DFT results

r2SCAN+rVV10 with HSE06 band edges run on tetragonal Nb3B2 (100)/cubic Ca3SnO (110) stack (remark: this method failed a lab check: a barrier's change between two metals on one substrate) finished: electron barrier height = 0.458 eV, hole barrier height = -0.217 eV
r2SCAN+rVV10 with HSE06 band edges run on tetragonal Sn (110)/cubic Rb2O (111) stack (remark: this method failed a lab check: a barrier's change between two metals on one substrate) finished: electron barrier height = 2.02 eV, hole barrier height = 0.72 eV
r2SCAN+rVV10 with HSE06 band edges run on tetragonal NbP (101)/cubic K2PtCl6 (111) stack (remark: this method failed a lab check: a barrier's change between two metals on one substrate) finished: electron barrier height = 0.748 eV, hole barrier height = 2.18 eV
r²SCAN run on fluorine interstitial at the interface between type-A NiSi2(111) and Si(111), 1.95×10¹⁴ per cm² (remark: another sort of site lies lower; a nearly equal site gives another shift; a lone dopant may differ; an idealized interface; this method failed its lab check) finished: electron barrier height = 0.54 eV, p-type Schottky barrier height = 0.24 eV